First-principles data

Within r²SCAN, Al2Ir2Sr (P4/nmm) is found to have a Sr 4d projected DOS at the Fermi level (states/eV per Sr atom) of 0.21, an Ir 5d projected DOS at the Fermi level (states/eV per Ir atom) of 0.29 and an Al 3p projected DOS at the Fermi level (states/eV per Al atom) of 0.31.

CaSr2GeN (P4/mmm) was studied in r2SCAN+rVV10, where its Sr 4d projected DOS at the Fermi level (states/eV per Sr atom) equals 0.37, its Ca 3d projected DOS at the Fermi level (states/eV per Ca atom) equals 0.22, its Ge 4s projected DOS at the Fermi level (states/eV per Ge atom) equals 0.008, its Ge 4p projected DOS at the Fermi level (states/eV per Ge atom) equals 1.61 and its N 2p projected DOS at the Fermi level (states/eV per N atom) equals 0.35.

ZnRh6Co (C2/m) was studied in r²SCAN, where its Co 3d projected DOS at the Fermi level (states/eV per Co atom) equals 1.28, its Rh 4d projected DOS at the Fermi level (states/eV per Rh atom) equals 0.77 and its Zn 3d projected DOS at the Fermi level (states/eV per Zn atom) equals 0.020.

Within r²SCAN, Zn3NiSc2 (R-3m) is found to have a Sc 3d projected DOS at the Fermi level (states/eV per Sc atom) of 0.98, a Ni 3d projected DOS at the Fermi level (states/eV per Ni atom) of 0.57 and a Zn 3d projected DOS at the Fermi level (states/eV per Zn atom) of 0.016.

Rh2La3Ge7 (Cmmm) was studied in r²SCAN, where its La 5d projected DOS at the Fermi level (states/eV per La atom) equals 0.48, its La 4f projected DOS at the Fermi level (states/eV per La atom) equals 0.11, its Rh 4d projected DOS at the Fermi level (states/eV per Rh atom) equals 0.55, its Ge 4s projected DOS at the Fermi level (states/eV per Ge atom) equals 0.052 and its Ge 4p projected DOS at the Fermi level (states/eV per Ge atom) equals 0.36.

Within r2SCAN+rVV10, La6As2TeSe3 (C2/m) is found to have a La 5d projected DOS at the Fermi level (states/eV per La atom) of 0.62, a La 4f projected DOS at the Fermi level (states/eV per La atom) of 0.13, an As 4s projected DOS at the Fermi level (states/eV per As atom) of 0.001, an As 4p projected DOS at the Fermi level (states/eV per As atom) of 0.070, a Te 5s projected DOS at the Fermi level (states/eV per Te atom) of 0.002 and a Te 5p projected DOS at the Fermi level (states/eV per Te atom) of 0.057.

Within r²SCAN, Zn2AgMg (I-4m2) is found to have an Ag 4d projected DOS at the Fermi level (states/eV per Ag atom) of 0.026 and a Zn 3d projected DOS at the Fermi level (states/eV per Zn atom) of 0.004.

Within r²SCAN, CuCo2Hf3 (Cmmm) is found to have a Hf 5d projected DOS at the Fermi level (states/eV per Hf atom) of 0.55, a Co 3d projected DOS at the Fermi level (states/eV per Co atom) of 0.19 and a Cu 3d projected DOS at the Fermi level (states/eV per Cu atom) of 0.13.

NiMn3 (P63/mmc) was studied in r²SCAN, where its Mn 3d projected DOS at the Fermi level (states/eV per Mn atom) equals 0.35 and its Ni 3d projected DOS at the Fermi level (states/eV per Ni atom) equals 0.25.

Fe5V3 (Im-3m) was studied in r²SCAN, where its V 3d projected DOS at the Fermi level (states/eV per V atom) equals 0.88 and its Fe 3d projected DOS at the Fermi level (states/eV per Fe atom) equals 0.41.

Within r²SCAN, Au3Rh2Zr3 (P-62m) is found to have a Zr 4d projected DOS at the Fermi level (states/eV per Zr atom) of 0.93, a Rh 4d projected DOS at the Fermi level (states/eV per Rh atom) of 0.24 and an Au 5d projected DOS at the Fermi level (states/eV per Au atom) of 0.14.

Within r²SCAN, Ca2Ni4AlP3 (P-4m2) is found to have a Ca 3d projected DOS at the Fermi level (states/eV per Ca atom) of 0.34, a Ni 3d projected DOS at the Fermi level (states/eV per Ni atom) of 0.69, an Al 3p projected DOS at the Fermi level (states/eV per Al atom) of 0.35 and a P 3p projected DOS at the Fermi level (states/eV per P atom) of 0.42.

Mg2Sc6N (Fm-3m) was studied in r²SCAN, where its Sc 3d projected DOS at the Fermi level (states/eV per Sc atom) equals 0.92 and its N 2p projected DOS at the Fermi level (states/eV per N atom) equals 0.022.

RuCo2Sc6 (Immm) was studied in r²SCAN, where its Sc 3d projected DOS at the Fermi level (states/eV per Sc atom) equals 0.52, its Co 3d projected DOS at the Fermi level (states/eV per Co atom) equals 0.47 and its Ru 4d projected DOS at the Fermi level (states/eV per Ru atom) equals 0.14.

Within r²SCAN, Ga7Zn5 (C2/m) is found to have a Zn 3d projected DOS at the Fermi level (states/eV per Zn atom) of 0.011, a Ga 4s projected DOS at the Fermi level (states/eV per Ga atom) of 0.13 and a Ga 4p projected DOS at the Fermi level (states/eV per Ga atom) of 0.27.

Ga2Pd8P (P4/mmm) was studied in r²SCAN, where its Pd 4d projected DOS at the Fermi level (states/eV per Pd atom) equals 0.20, its Ga 4s projected DOS at the Fermi level (states/eV per Ga atom) equals 0.17, its Ga 4p projected DOS at the Fermi level (states/eV per Ga atom) equals 0.15 and its P 3p projected DOS at the Fermi level (states/eV per P atom) equals 0.27.

Within r²SCAN, SrPt4Si12 (Im-3) is found to have a Sr 4d projected DOS at the Fermi level (states/eV per Sr atom) of 0.29, a Pt 5d projected DOS at the Fermi level (states/eV per Pt atom) of 0.15 and a Si 3p projected DOS at the Fermi level (states/eV per Si atom) of 0.58.

Ga3Mg5La (Cmcm) was studied in r²SCAN, where its La 5d projected DOS at the Fermi level (states/eV per La atom) equals 0.59, its La 4f projected DOS at the Fermi level (states/eV per La atom) equals 0.13, its Ga 4s projected DOS at the Fermi level (states/eV per Ga atom) equals 0.044 and its Ga 4p projected DOS at the Fermi level (states/eV per Ga atom) equals 0.60.

Within r²SCAN, Fe3GaGe2 (P6/mmm) is found to have a Fe 3d projected DOS at the Fermi level (states/eV per Fe atom) of 0.45, a Ga 4s projected DOS at the Fermi level (states/eV per Ga atom) of 0.002, a Ga 4p projected DOS at the Fermi level (states/eV per Ga atom) of 0.095, a Ge 4s projected DOS at the Fermi level (states/eV per Ge atom) of 0.025 and a Ge 4p projected DOS at the Fermi level (states/eV per Ge atom) of 0.12.

ThZn4Ga3 (P4/mmm) was studied in r²SCAN, where its Th 6d projected DOS at the Fermi level (states/eV per Th atom) equals 0.25, its Th 5f projected DOS at the Fermi level (states/eV per Th atom) equals 0.27, its Zn 3d projected DOS at the Fermi level (states/eV per Zn atom) equals 0.008, its Ga 4s projected DOS at the Fermi level (states/eV per Ga atom) equals 0.027 and its Ga 4p projected DOS at the Fermi level (states/eV per Ga atom) equals 0.19.

Within r²SCAN, Zn2Au2ZrSc (P-3m1) is found to have a Sc 3d projected DOS at the Fermi level (states/eV per Sc atom) of 0.71, a Zr 4d projected DOS at the Fermi level (states/eV per Zr atom) of 1.25, an Au 5d projected DOS at the Fermi level (states/eV per Au atom) of 0.079 and a Zn 3d projected DOS at the Fermi level (states/eV per Zn atom) of 0.009.

Within r²SCAN, Ga8InAg6 (R-3) is found to have an Ag 4d projected DOS at the Fermi level (states/eV per Ag atom) of 0.047, an In 5s projected DOS at the Fermi level (states/eV per In atom) of 0.082, an In 5p projected DOS at the Fermi level (states/eV per In atom) of 0.31, a Ga 4s projected DOS at the Fermi level (states/eV per Ga atom) of 0.085 and a Ga 4p projected DOS at the Fermi level (states/eV per Ga atom) of 0.28.

SnHg3H4 (P-1) was studied in r²SCAN, where its Hg 5d projected DOS at the Fermi level (states/eV per Hg atom) equals 0.007, its Sn 5s projected DOS at the Fermi level (states/eV per Sn atom) equals 0.046, its Sn 5p projected DOS at the Fermi level (states/eV per Sn atom) equals 0.50 and its H 1s projected DOS at the Fermi level (states/eV per H atom) equals 0.005.

ScTi3Rh12 (P4/mmm) was studied in r²SCAN, where its Sc 3d projected DOS at the Fermi level (states/eV per Sc atom) equals 0.62, its Ti 3d projected DOS at the Fermi level (states/eV per Ti atom) equals 0.92 and its Rh 4d projected DOS at the Fermi level (states/eV per Rh atom) equals 0.74.

ZnHgF5 (C2/c) was studied in r²SCAN, where its Hg 5d projected DOS at the Fermi level (states/eV per Hg atom) equals 0.53, its Zn 3d projected DOS at the Fermi level (states/eV per Zn atom) equals 0.36 and its F 2p projected DOS at the Fermi level (states/eV per F atom) equals 0.31.

Within r²SCAN, AlNiPt2 (P4/mmm) is found to have a Pt 5d projected DOS at the Fermi level (states/eV per Pt atom) of 0.29, a Ni 3d projected DOS at the Fermi level (states/eV per Ni atom) of 0.72 and an Al 3p projected DOS at the Fermi level (states/eV per Al atom) of 0.094.

Within r2SCAN+rVV10, La8Sn3Sb3 (C2) is found to have a La 5d projected DOS at the Fermi level (states/eV per La atom) of 1.35, a La 4f projected DOS at the Fermi level (states/eV per La atom) of 0.11, a Sn 5s projected DOS at the Fermi level (states/eV per Sn atom) of 0.010, a Sn 5p projected DOS at the Fermi level (states/eV per Sn atom) of 0.18, a Sb 5s projected DOS at the Fermi level (states/eV per Sb atom) of 0.011 and a Sb 5p projected DOS at the Fermi level (states/eV per Sb atom) of 0.11.

Ga4IrNi2Sr (R-3m) was studied in r²SCAN, where its Sr 4d projected DOS at the Fermi level (states/eV per Sr atom) equals 0.29, its Ni 3d projected DOS at the Fermi level (states/eV per Ni atom) equals 0.60, its Ir 5d projected DOS at the Fermi level (states/eV per Ir atom) equals 0.51, its Ga 4s projected DOS at the Fermi level (states/eV per Ga atom) equals 0.066 and its Ga 4p projected DOS at the Fermi level (states/eV per Ga atom) equals 0.26.

Ga2Au2ZrMg (P-6m2) was studied in r²SCAN, where its Zr 4d projected DOS at the Fermi level (states/eV per Zr atom) equals 0.71, its Au 5d projected DOS at the Fermi level (states/eV per Au atom) equals 0.057, its Ga 4s projected DOS at the Fermi level (states/eV per Ga atom) equals 0.031 and its Ga 4p projected DOS at the Fermi level (states/eV per Ga atom) equals 0.17.

IrNbTa2 (P42/mmc) was studied in r²SCAN, where its Ta 5d projected DOS at the Fermi level (states/eV per Ta atom) equals 0.33, its Nb 4d projected DOS at the Fermi level (states/eV per Nb atom) equals 0.43 and its Ir 5d projected DOS at the Fermi level (states/eV per Ir atom) equals 0.24.

Within r²SCAN, Ca8N (Fm-3m) is found to have a Ca 3d projected DOS at the Fermi level (states/eV per Ca atom) of 0.56 and a N 2p projected DOS at the Fermi level (states/eV per N atom) of 0.11.

CuGePSe (R3m) was studied in r²SCAN, where its Cu 3d projected DOS at the Fermi level (states/eV per Cu atom) equals 0.098, its Ge 4s projected DOS at the Fermi level (states/eV per Ge atom) equals 0.055, its Ge 4p projected DOS at the Fermi level (states/eV per Ge atom) equals 0.038, its P 3p projected DOS at the Fermi level (states/eV per P atom) equals 0.082 and its Se 4p projected DOS at the Fermi level (states/eV per Se atom) equals 0.15.